1. alpha-Bi2O3 [P21/c]: DFT-PBE cell volume V 346.8 Å³, number of formula units Z 4
2. cubic Laves phase NdIr2: vdW-DF3-opt2 volume of the conventional unit cell 445.9 Å³, number of formula units Z 8, volume per atom 18.58 Å³
3. orthorhombic zinc silicon nitride [Pna21]: DFT-PBE conventional cell volume 168.8 Å³, number of formula units Z 4
4. CdIn4As4O [R3m]: MACE-MPA-0 (machine-learned potential) unit cell volume (hexagonal axes, 30 atoms) 814.4 Å³